DFT results

Crystal & Symmetry & Method & Result \\
\hline
CaMgAl & No. 74 & r²SCAN & mean Bader effective charge Q$_{B}$ of Ca 1.27 e; mean Bader effective charge Q$_{B}$ of Mg 0.95 e; mean Bader effective charge Q$_{B}$ of Al -2.21 e \\
Ba$_{2}$CaOsO$_{6}$ & No. 225 & r²SCAN & mean Bader effective charge Q$_{B}$ of Ba 1.60 e; mean Bader effective charge Q$_{B}$ of Ca 1.56 e; mean Bader effective charge Q$_{B}$ of Os 2.56 e; mean Bader effective charge Q$_{B}$ of O -1.22 e \\
Nb$_{6}$NiAs$_{2}$ & No. 189 & r²SCAN & mean Bader effective charge Q$_{B}$ of Nb 0.73 e; mean Bader effective charge Q$_{B}$ of Ni -1.39 e; mean Bader effective charge Q$_{B}$ of As -1.49 e \\
Mg3CoBr8 & R-3m & r2SCAN+U+rVV10 & mean Bader effective charge Q$_{B}$ of Mg 1.71 e; mean Bader effective charge Q$_{B}$ of Co 1.14 e; mean Bader effective charge Q$_{B}$ of Br -0.78 e \\
Y4Au3In & P4/mmm & r²SCAN & mean Bader effective charge Q$_{B}$ of Y 1.69 e; mean Bader effective charge Q$_{B}$ of Au -1.80 e; mean Bader effective charge Q$_{B}$ of In -1.35 e \\
K$_{2}$NaCoF$_{6}$ & No. 71 & r2SCAN+U & mean Bader effective charge Q$_{B}$ of K 0.90 e; mean Bader effective charge Q$_{B}$ of Na 0.90 e; mean Bader effective charge Q$_{B}$ of Co 1.99 e; mean Bader effective charge Q$_{B}$ of F -0.78 e \\
K$_{2}$OsO$_{2}$(OH)$_{4}$ & No. 139 & r²SCAN & mean Bader effective charge Q$_{B}$ of K 0.86 e; mean Bader effective charge Q$_{B}$ of Os 2.71 e; mean Bader effective charge Q$_{B}$ of O -1.16 e; mean Bader effective charge Q$_{B}$ of H 0.63 e \\
NaLiTcF6 & P-31c & r²SCAN & mean Bader effective charge Q$_{B}$ of Na 0.92 e; mean Bader effective charge Q$_{B}$ of Li 0.92 e; mean Bader effective charge Q$_{B}$ of Tc 2.41 e; mean Bader effective charge Q$_{B}$ of F -0.71 e \\
Th$_{3}$NpN$_{6}$ & No. 148 & r²SCAN & mean Bader effective charge Q$_{B}$ of Th 2.47 e; mean Bader effective charge Q$_{B}$ of Np 2.36 e; mean Bader effective charge Q$_{B}$ of N -1.63 e \\
La5AlS4 & I4/m & r2SCAN+rVV10 & mean Bader effective charge Q$_{B}$ of La 1.51 e; mean Bader effective charge Q$_{B}$ of Al -1.47 e; mean Bader effective charge Q$_{B}$ of S -1.51 e \\
Pd$_{2}$ZnAl$_{8}$ & No. 12 & r²SCAN & mean Bader effective charge Q$_{B}$ of Zn -1.07 e; mean Bader effective charge Q$_{B}$ of Al 0.98 e \\
Co$_{5}$Ga$_{4}$Al & No. 123 & r²SCAN & mean Bader effective charge Q$_{B}$ of Co -0.65 e; mean Bader effective charge Q$_{B}$ of Ga 0.31 e; mean Bader effective charge Q$_{B}$ of Al 2.01 e \\